First-principles data

1. CaCrC (P4/nmm): r2SCAN+rVV10 avg. Bader vol. (Ca) 20.1 Å3, avg. Bader vol. (Cr) 9.5 Å3, avg. Bader vol. (C) 18.8 Å3
2. tetragonal Rh2Ga3 (I4/mmm): r2SCAN avg. Bader vol. (Rh) 16.9 Å3, avg. Bader vol. (Ga) 12.1 Å3
3. orthorhombic SrPtCuAl5 (Imm2): r2SCAN avg. Bader vol. (Sr) 18.7 Å3, avg. Bader vol. (Pt) 38.6 Å3, avg. Bader vol. (Cu) 27.9 Å3, avg. Bader vol. (Al) 12.4 Å3
4. monoclinic Ca3Mg7Ir4 (C2/m): r2SCAN avg. Bader vol. (Ca) 14.4 Å3, avg. Bader vol. (Mg) 8.1 Å3, avg. Bader vol. (Ir) 47.4 Å3
5. tetragonal ScZr2Pt9 (P4/mmm): r2SCAN avg. Bader vol. (Sc) 9.2 Å3, avg. Bader vol. (Zr) 11.4 Å3, avg. Bader vol. (Pt) 17.9 Å3
6. rhombohedral Pt2AsTe (R3m): r2SCAN+rVV10 avg. Bader vol. (Pt) 19.5 Å3, avg. Bader vol. (As) 19.2 Å3, avg. Bader vol. (Te) 25.5 Å3
7. trigonal Ca9Sn3N2 (P-3m1): r2SCAN avg. Bader vol. (Ca) 15.7 Å3, avg. Bader vol. (Sn) 57.0 Å3, avg. Bader vol. (N) 19.2 Å3
8. C12H9ClMnN8 (P-1): r2SCAN+rVV10 avg. Bader vol. (Mn) 10.2 Å3, avg. Bader vol. (C) 10.2 Å3, avg. Bader vol. (N) 14.4 Å3, avg. Bader vol. (H) 6.0 Å3, avg. Bader vol. (Cl) 31.3 Å3
9. monoclinic Ag3InF6 (P21/c): r2SCAN avg. Bader vol. (Ag) 18.7 Å3, avg. Bader vol. (In) 11.0 Å3, avg. Bader vol. (F) 13.5 Å3
10. trigonal BaPt2O6 (P-31m): r2SCAN avg. Bader vol. (Ba) 26.0 Å3, avg. Bader vol. (Pt) 12.1 Å3, avg. Bader vol. (O) 14.5 Å3
11. monoclinic Hf5ZrN3 (C2/m): r2SCAN avg. Bader vol. (Hf) 17.6 Å3, avg. Bader vol. (Zr) 15.9 Å3, avg. Bader vol. (N) 11.9 Å3
12. K2Si2O5 (Cc): r2SCAN avg. Bader vol. (K) 19.4 Å3, avg. Bader vol. (Si) 2.8 Å3, avg. Bader vol. (O) 18.2 Å3
13. C19H16N2O2S (P-1): r2SCAN+rVV10 avg. Bader vol. (C) 9.8 Å3, avg. Bader vol. (H) 6.5 Å3, avg. Bader vol. (O) 15.5 Å3, avg. Bader vol. (N) 13.1 Å3, avg. Bader vol. (S) 26.1 Å3
14. tetragonal Li6Te2S (I4/mmm): r2SCAN avg. Bader vol. (Li) 3.9 Å3, avg. Bader vol. (Te) 57.2 Å3, avg. Bader vol. (S) 45.0 Å3
15. monoclinic Ba2SrPt2 (C2/m): r2SCAN avg. Bader vol. (Ba) 33.6 Å3, avg. Bader vol. (Sr) 26.7 Å3, avg. Bader vol. (Pt) 39.5 Å3
16. orthorhombic Fr2Rh3Se4 (Fmmm): r2SCAN+rVV10 avg. Bader vol. (Fr) 39.2 Å3, avg. Bader vol. (Rh) 19.9 Å3, avg. Bader vol. (Se) 29.0 Å3